Calculated properties

Q: What does r2SCAN meta-GGA give for Ga2TeS (R3m)?
A: The cell volume (hexagonal axes) is 265.2 Å³ and the number of formula units Z is 3.

Task: estimate the r2SCAN meta-GGA result for Mg6Pb2Si (Immm).
Answer: conventional cell volume 444.2 Å³ and number of formula units Z 2

Task: estimate the GGA-PBEsol result for LiNaMoSe4 (I-4).
Answer: cell volume 434.4 Å³, number of atoms in the cell 14 and volume per atom 31.03 Å³

Q: What does r²SCAN+rVV10 give for Cs2NiF6 (Fm-3m)?
A: The volume of the conventional unit cell is 675.0 Å³, the number of atoms in the cell is 36 and the volume per atom is 18.75 Å³.